DFT results

Formula; Space group; Method; Unit cell volume [Å³]; Number of formula units Z
rubidium scandium titanium oxide RbScTiO4; P2_1/m; r²SCAN+rVV10; 201.0; 2